Computed values

compound & functional & remark & conduction offset (film less substrate) [eV] \\
\hline
P21/c ZnAs2(100) on Pm-3m Sr3BiN(110) & r2SCAN+rVV10 with HSE06 band edges & - & -0.32 \\
CuGaSe$_2$(110) (I$\bar{4}$2d)/CuInS$_2$(110) (I$\bar{4}$2d) stack & r2SCAN+rVV10 with HSE06 band edges & this method missed its lab check & 0.42 \\